Within r²SCAN, Fe4RhAl5 [Pmmm] is found to have a plasma frequency of 2.24 eV, an rms band velocity at the Fermi level of 2.85 ×10⁵ m/s, a ρλ of 31.9 ×10⁻¹⁶ Ω m², a plasma frequency along the direction where it is lowest of 1.88 eV, a largest intraband plasma frequency of 2.83 eV and an electrical resistivity times electron mean free path (ρ·λ) for transport along the best axis of 21.5 ×10⁻¹⁶ Ω m². Within r²SCAN, Sr2Sn3O8 [P63mc] (remark: signs depend on the cell's orientation) is found to have a SHG coefficient d33 of -1.77 pm/V and a SHG coefficient d31 of 0.40 pm/V. Within r²SCAN, iridium-193 Mössbauer spectra of RuIr6Zn [P4/mmm] is found to have an average isomer shift relative to Ir metal of 0.20 mm/s. Within r²SCAN, HfTaAg [P4/nmm] is found to have a modulus of elasticity in shear of 60.2 GPa, an E of 159 GPa, a Poisson's ratio ν of 0.32, a mass per unit volume of 13.7 g/cm^3, an incompressibility K of 145 GPa and an elastic anisotropy index Aᵁ of 0.56. Within r2SCAN shifted to the HSE06 gap, NaSr2LaTi4O12 [P-42m] is found to have a threshold energy for direct absorption of 1 per micrometer of 3.80 eV, a calculated absorption edge offset above Eg of 0.41 eV, a threshold energy for direct absorption of 10 per micrometer of 4.07 eV, an optical absorption coefficient for vertical transitions at a wavelength of 589 nm of 0.00 per μm and a maximum theoretical PV efficiency for a 0.5-micrometer-thick absorber (direct absorption only) of 0.4 %. Within r²SCAN, the (0 1 1) face of La3Gd5O12 [I212121] (top layer O, then GdO2 and 2 La, from the bulk band edges) is found to have an E_vac − E_CBM of 0.50 eV. The (0 0 1) face of Hf4O5 [I4/m] was studied in r²SCAN, where its electron work function equals 2.15 eV. Tutton's salt Cs2Fe(SO4)2·6H2O was studied in r2SCAN+U, where its second-order elastic constant C11 equals 38.1 GPa, its second-order elastic constant C12 equals 20.5 GPa, its second-order elastic constant C13 equals 21.8 GPa, its second-order elastic constant C22 equals 44.1 GPa, its second-order elastic constant C23 equals 16.8 GPa and its second-order elastic constant C33 equals 38.2 GPa.